orthorhombic As1 Rb1 in Cmcm, orthorhombic was studied in r2SCAN meta-GGA, where its unit cell volume equals 282.4 Å³ and its number of atoms in the cell equals 8. Within GGA-PBE, tetragonal La1 Nb1 O6 Sn2 in P4/mmm, tetragonal is found to have a unit cell volume (Z = 1) of 164.1 Å³ and a volume per atom of 16.41 Å³. monoclinic Al1 As3 Ga3 P1 in Pm, monoclinic was studied in SevenNet-l3i5 (machine-learned potential), where its unit cell volume (8 atoms) equals 183.1 Å³. Within r2SCAN meta-GGA, rhombohedral Cd3 Mg2 S5 in R3m, rhombohedral is found to have a unit cell volume (hexagonal axes) of 728.7 Å³ and a number of formula units Z of 3.